First-principles data

Formula & Symmetry & Functional & Remark & Longitudinal wave velocity [km s⁻¹] & Transverse acoustic velocity [km s⁻¹] & Average speed of sound [km s⁻¹] & θD [K] & Minimum phonon thermal conductivity [W/mK] \\
\hline
Ba2Ag4InGa3 & P-4m2 & DFT (r2SCAN) & metallic, and in good metals electrons carry most of the heat & 3.16 & 1.33 & 1.50 & 154 & 0.39 \\
W₅Sb₄ & I4/m & DFT (r2SCAN) & metallic, and in good metals electrons carry most of the heat & 3.15 & 1.85 & 2.05 & 225 & 0.52 \\